Computed values

Task: estimate the DFT-PBE result for trigonal Cd₂Zn₂S₃Se (space group P3m1).
Answer: unit cell volume 190.8 Å³ and number of formula units Z 1

Q: What does r2SCAN+rVV10 give for monoclinic NOF₃ (space group P2₁/c)?
A: The unit cell volume (20 atoms) is 246.4 Å³ and the volume per atom is 12.32 Å³.

Task: estimate the DFT-PBEsol result for orthorhombic Pb₃MgHg₂Te₆ (space group Cmmm).
Answer: unit cell volume 725.1 Å³, number of atoms in the cell 24 and volume per atom 30.21 Å³

Task: estimate the DFT (LDA) result for trigonal RuRh₂ (space group P3̄m1).
Answer: unit cell volume 39.67 Å³ and number of atoms in the cell 3

Q: What does DFT-r2SCAN give for tetragonal SrLa₂Te₄ (space group I4̄2d)?
A: The unit cell volume is 942.8 Å³ and the number of formula units Z is 4.

Task: estimate the r2SCAN+U result for orthorhombic CoP₃O₉ (space group P2₁2₁2₁).
Answer: unit cell volume (Z = 4) 599.0 Å³

Task: estimate the r2SCAN+D3(BJ)-ATM result for orthorhombic K₃RbF₈ (space group Immm).
Answer: unit cell volume 400.0 Å³ and number of atoms in the cell 24

Task: estimate the PET-OMat-S (machine-learned potential) result for hexagonal TiNi₆Ge₃Si₃ (space group P6̄m2).
Answer: unit cell volume 164.7 Å³ and number of formula units Z 1

Q: What does DFT-PBEsol give for KI (space group Pm-3m)?
A: The unit cell volume (Z = 1) is 75.56 Å³.

Task: estimate the DFT-PBEsol result for orthorhombic ZrNbAl₂Ga₂ (space group Imm2).
Answer: unit cell volume 192.5 Å³, number of formula units Z 2 and volume per atom 16.04 Å³

Task: estimate the DFT (LDA) result for orthorhombic Hf₃Si₃N₈ (space group Imm2).
Answer: unit cell volume (28 atoms) 306.8 Å³

Q: What does Tersoff (force field) give for hexagonal SiGe (space group P6̄m2)?
A: The unit cell volume is 85.12 Å³, the number of formula units Z is 2 and the volume per atom is 21.28 Å³.

Task: estimate the DFT-r2SCAN result for hexagonal EuSi₂ (space group P6/mmm).
Answer: unit cell volume 61.17 Å³ and number of formula units Z 1

Q: What does r2SCAN+rVV10 give for AlCrGeSe5 (space group P-1)?
A: The unit cell volume is 815.4 Å³, the number of atoms in the cell is 32 and the volume per atom is 25.48 Å³.

Task: estimate the DFT-r2SCAN result for monoclinic Yb₂YSbO₆ (space group P2₁/c).
Answer: unit cell volume 265.4 Å³, number of atoms in the cell 20 and volume per atom 13.27 Å³

Q: What does r2SCAN+D3(BJ) give for As2SSe2 (space group R-3m)?
A: The unit cell volume (hexagonal axes, Z = 3) is 329.4 Å³.